Computed values

formula & symmetry & case & theory & remark & net magnetic moment [μB/atom] \\
\hline
Co2NiAl intermetallic & P4/mmm, #123 & [110] axis strained uniaxially by -2% & DFT-HSE06 & - & 0.8 \\
Gd5In intermetallic & P4/mmm, #123 & - & HISS & doubtful: it relaxed to a cell whose proportions differ from the given one's by over 8% & 6.7 \\
Co14IrPt intermetallic & P4/mmm, #123 & - & DFT-r2SCAN & - & 1.7 \\
LaYNiS5 (lanthanum yttrium nickel sulfide) & P-1, #2 & - & r2SCAN+rVV10 & - & 0.0 \\
Ba3Zr3O8 (barium zirconium oxide) & P4/mmm, #123 & - & DFT-r2SCAN & - & 0.0 \\
B2 Mn2 Sn1 & Cmmm, #65 & - & DFT-PBEsol & - & 0.1 \\
paramontroseite VO2 & Pnma & +1% uniaxial strain along [001] & DFT-r2SCAN & - & 0.3 \\
Cs1 Fe1 O5 Rb5 Zn1 & Cm, #8 & - & r2SCAN+U & - & 0.0 \\
Y2FeAu intermetallic & P4/mmm, #123 & - & DFT-r2SCAN & - & 0.0 \\
Be4 P2 S1 & I-4m2, #119 & - & r2SCAN+rVV10 & - & 0.0 \\
Y4CoPd3 intermetallic & Pmm2, #25 & - & DFT-r2SCAN & - & 0.0 \\
RbCuUSe4 (rubidium copper uranium selenide) & P21/m, #11 & - & r2SCAN+rVV10 & - & 0.2 \\